Calculated properties

Formula & Space group & System & Functional & Remark & Midgap formation energy [eV] \\
\hline
2H-MoS2 & #194 & substitutional W on the Mo site, defect formation energy minimized over growth conditions & r2SCAN+rVV10 with HSE06 band edges & further charges may be stable & 0.02 \\
SrAl4O7 & C2/c & Sm on Sr's site, in the growth that favours it most & r2SCAN with HSE06 band edges & further charges may be stable & -0.85 \\
BaAu2O4 & I41/a & interstitial H, in equilibrium with the phases into which the crystal would decompose & r2SCAN with HSE06 band edges & further charges may be stable & 1.48 \\
spodumene (LiAlSi2O6) & - & Li monovacancy, defect formation energy minimized over growth conditions & r2SCAN with HSE06 band edges & further charges may be stable & -0.42 \\
LiGeSe2 & #2 & substitutional P on the Se site, 2i site at (0.29, 0.78, 0.4), under the growth conditions most favorable for the defect & r2SCAN with HSE06 band edges & further charges may be stable & 0.83 \\
Y3AlO6 & #36 & substitutional F on the O site, 8b site (0.16, 0.02, 0.27), under growth conditions most favorable to the defect & r2SCAN with HSE06 band edges & further charges may be stable & -0.79 \\
barite-type SrSO4 & - & substitutional C on the O site, Wyckoff 4c, x = 0.41, y = 0.25, z = 0.91, in the chemical potential limit that most favors the defect & r2SCAN with HSE06 band edges & - & 5.09 \\
Ca2(Se2O5)(SeO3) & P-1 & F on O's site, site 2i at 0.25 0.07 0.96, in the growth that favours it most & r2SCAN with HSE06 band edges & - & 1.41 \\
YMgInS4 & #74 & substitutional Zn on the In site, defect formation energy minimized over growth conditions & r2SCAN with HSE06 band edges & - & 1.20 \\
CdI2-type NiO2 & - & substitutional vanadium on the Ni site, atomic chemical potentials pinned by the products of host decomposition & r2SCAN+rVV10 with HSE06 band edges & further charges may be stable & 1.43 \\
MgCd4Te5 & #160 & substitutional Li on the Mg site, defect formation energy minimized over growth conditions & r2SCAN+rVV10 with HSE06 band edges & - & 0.20 \\
C40 CrSi2 & - & substitutional In on the Si site, defect formation energy minimized over growth conditions & r2SCAN with HSE06 band edges & further charges may be stable & 2.38 \\
Te2SO7 & #31 & substitutional Cl on the O site, 4b site (0.24, 0.91, 0.87), under growth conditions most favorable to the defect & r2SCAN+rVV10 with HSE06 band edges & - & 1.41 \\
W2MoSe2S4 & #187 & Se-on-S antisite defect, 2h site at (1/3, 2/3, 0.25), under growth conditions most favorable to the defect & r2SCAN+rVV10 with HSE06 band edges & - & -0.02 \\
L-SbOF & - & substitutional N on the O site, defect formation energy minimized over growth conditions & r2SCAN+rVV10 with HSE06 band edges & - & 2.04 \\
alpha-Tb2S3 & - & substitutional P on the S site, Wyckoff 4c, x = 0.12, y = 0.25, z = 0.94, in the chemical potential limit that most favors the defect & r2SCAN with HSE06 band edges & - & 0.75 \\